CsAlSe3 (Cc) was studied in HSE06, where its unit cell volume equals 699.0 Å³ and its number of formula units Z equals 4.

rhombohedral AlBaBO₄ (No. 161) was studied in r2SCAN, where its unit cell volume (hexagonal axes) equals 567.4 Å³, its number of formula units Z equals 6 and its volume per atom equals 13.51 Å³.

Within MS2, langasite-type CTGS is found to have a unit cell volume (Z = 1) of 283.4 Å³.

Within r2SCAN+rVV10, Ti3MoCo2Ge3 (Amm2) is found to have a unit cell volume of 253.7 Å³ and a number of atoms in the cell of 18.

tetragonal Cs₃RbPb₂Ge₂ (cesium rubidium lead germanide) (No. 122) was studied in r2SCAN+rVV10, where its unit cell volume equals 2634 Å³ and its number of formula units Z equals 8.

Within r2SCAN, trigonal NaLaSe₂ (sodium lanthanum selenide) (No. 164) is found to have a unit cell volume of 117.1 Å³ and a number of atoms in the cell of 4.

Tl4TiSnO6 (P21/m) was studied in r2SCAN+U, where its unit cell volume (24 atoms) equals 490.8 Å³.

Within HSE06, tetragonal CaTl₂Bi₂ intermetallic (No. 139) is found to have a unit cell volume (10 atoms) of 336.3 Å³.

trigonal Li₃LuBi₂ intermetallic (No. 164) was studied in HSE06, where its unit cell volume (6 atoms) equals 132.1 Å³ and its volume per atom equals 22.01 Å³.

Within PET-OMAD-S+D3(BJ) (machine-learned potential), monoclinic LiSn₂I₅ (lithium tin iodide) (No. 5) is found to have a unit cell volume of 550.7 Å³ and a number of atoms in the cell of 16.

Within PBE, Ta5B12 (P6/mmm) is found to have a unit cell volume (Z = 1) of 161.2 Å³.

Within r2SCAN, rhombohedral NH₄YbCl₃ (No. 146) is found to have a unit cell volume (hexagonal axes) of 464.4 Å³ and a number of formula units Z of 3.

ScMg12 (I4/mmm) was studied in r2SCAN, where its unit cell volume equals 601.6 Å³, its number of formula units Z equals 2 and its volume per atom equals 23.14 Å³.

monoclinic Y₂ScInN₄ (yttrium scandium indium nitride) (No. 8) was studied in LDA, where its unit cell volume equals 205.1 Å³ and its number of formula units Z equals 2.

Within HSE06, monoclinic CeTl₂P₂S₇ (No. 14) is found to have a unit cell volume of 1316 Å³ and a number of formula units Z of 4.

Within PBEsol, YNaOS (P3m1) is found to have a unit cell volume of 99.50 Å³, a number of atoms in the cell of 4 and a volume per atom of 24.87 Å³.